Computed values

AuNb2Se6 in C2/m, No. 12; r2SCAN+rVV10; unscreened Drude plasma frequency ħω_p 2.18 eV; lowest of the three principal unscreened plasma energies 0.69 eV; lowest bulk plasmon energy 20.17 eV; percentage of solar radiation absorbed by an opaque slab 62 %; visible light transmittance of a 10 nm film 34 %; width of the hyperbolic frequency range 0.29 eV
Ba2PdPt4As3 in P-4m2, No. 115; DFT (r2SCAN); unscreened Drude plasma frequency ħω_p 3.62 eV; lowest of the three principal unscreened plasma energies 2.58 eV; lowest bulk plasmon energy 12.65 eV; percentage of solar radiation absorbed by an opaque slab 49 %; visible light transmittance of a 10 nm film 33 %; width of the hyperbolic frequency range 0.00 eV
CaSc2Pd9 in R-3m, No. 166; DFT (r2SCAN); unscreened Drude plasma frequency ħω_p 3.43 eV; lowest of the three principal unscreened plasma energies 2.54 eV; lowest bulk plasmon energy 8.67 eV; localized surface plasmon resonance quality factor −ε_1/ε_2 at 633 nm 0.32; percentage of solar radiation absorbed by an opaque slab 38 %; visible light transmittance of a 10 nm film 26 %
WMo3 in Fm-3m, No. 225; DFT (r2SCAN); unscreened Drude plasma frequency ħω_p 7.39 eV; lowest bulk plasmon energy 10.89 eV; percentage of solar radiation absorbed by an opaque slab 35 %; visible light transmittance of a 10 nm film 15 %; interband ε_2 averaged over 800–2500 nm 24